Calculated properties

According to r2SCAN+rVV10, Sr2RhGe in R3m, rhombohedral has a λ at the reflectance dip of 570 nm and a R_min at the reflectivity dip of 37 %.
At the r2SCAN+rVV10 level, CuBi in Pmma shows a λ at the reflectance dip of 520 nm and a R_min at the reflectivity dip of 55 %.
According to r²SCAN, GaSn2Ge in I-42d has a λ at the reflectance dip of 550 nm and a R_min at the reflectivity dip of 31 %.
According to r²SCAN, Ti9ZnIn2 in P4/mmm has a λ at the reflectance dip of 470 nm and a R_min at the reflectivity dip of 48 %.
According to r²SCAN, Ti3CuAl2C in Fd-3m, cubic has a λ at the reflectance dip of 420 nm and a R_min at the reflectivity dip of 45 %.
According to r²SCAN, Cu2ZrGa in Fm-3m, cubic has a λ at the reflectance dip of 520 nm and a R_min at the reflectivity dip of 40 %.
According to r²SCAN, ScAgZnGa in F-43m, cubic has a λ at the reflectance dip of 420 nm and a R_min at the reflectivity dip of 42 %.
At the r²SCAN level, LiN in Immm shows a λ at the reflectance dip of 480 nm and a R_min at the reflectivity dip of 52 %.
According to r2SCAN+rVV10, AuIr2Te4 in Fd-3m, cubic has a λ at the reflectance dip of 550 nm and a R_min at the reflectivity dip of 38 %.
At the r2SCAN+rVV10 level, LuPo in Fm-3m, cubic shows a λ at the reflectance dip of 490 nm and a R_min at the reflectivity dip of 8 %.
At the r²SCAN level, Sc5Rh4Au in P4/mmm shows a λ at the reflectance dip of 430 nm and a R_min at the reflectivity dip of 27 %.
At the r²SCAN level, Nb2RhAl3 in P63/mmc, hexagonal shows a λ at the reflectance dip of 560 nm and a R_min at the reflectivity dip of 49 %.
At the r²SCAN level, Y6AgAu5 in Cmmm, orthorhombic shows a λ at the reflectance dip of 400 nm and a R_min at the reflectivity dip of 29 %.
According to r²SCAN, SrPtAs in P-6m2, hexagonal has a λ at the reflectance dip of 450 nm and a R_min at the reflectivity dip of 32 %.
According to r²SCAN, Zr2Ni2Pd in P4/mbm, tetragonal has a λ at the reflectance dip of 510 nm and a R_min at the reflectivity dip of 49 %.
At the r²SCAN level, CaY5Se6 in C2/m shows a λ at the reflectance dip of 420 nm and a R_min at the reflectivity dip of 6 %.
According to r²SCAN, Y5MgSe6 in C2/m, monoclinic has a λ at the reflectance dip of 410 nm and a R_min at the reflectivity dip of 6 %.
At the r²SCAN level, FeCo2 in Cmmm, orthorhombic shows a λ at the reflectance dip of 650 nm and a R_min at the reflectivity dip of 52 %.
According to r²SCAN, ThCd3 in P63/mmc, hexagonal has a λ at the reflectance dip of 400 nm and a R_min at the reflectivity dip of 39 %.
According to r²SCAN, HfZrMoCu in F-43m, cubic has a λ at the reflectance dip of 440 nm and a R_min at the reflectivity dip of 43 %.
According to r²SCAN, EuNi2Ge2 in I4/mmm, tetragonal has a λ at the reflectance dip of 520 nm and a R_min at the reflectivity dip of 36 %.
At the r²SCAN level, MgTaPd2 in P4/mmm, tetragonal shows a λ at the reflectance dip of 410 nm and a R_min at the reflectivity dip of 38 %.
At the r²SCAN level, FeB4 in Immm, orthorhombic shows a λ at the reflectance dip of 550 nm and a R_min at the reflectivity dip of 34 %.
At the r2SCAN+rVV10 level, 1T-PdS2 in P-3m1, trigonal shows a λ at the reflectance dip of 700 nm and a R_min at the reflectivity dip of 54 %.